Computed values

Formula	Symmetry	Case	Method	Result
CuMn(PO4)2	P2_1/m	T = 600 K	r2SCAN+U	median heat-carrier speed in the most thermally conductive direction 2.2 km/s; median τ of heat-carrying phonons along the κ_max direction 0.63 ps
Sr2PbSnO6	P2_1/c	119Sn Mössbauer spectrum	DFT-r2SCAN	tin isomer shift referenced to SnO2 or CaSnO3 0.16 mm/s; quadrupole splitting ΔEQ of Sn -0.09 mm/s; electric field gradient Vzz at Sn 1.02 ×10²¹ V/m²; electric field gradient asymmetry η at the tin nucleus 0.75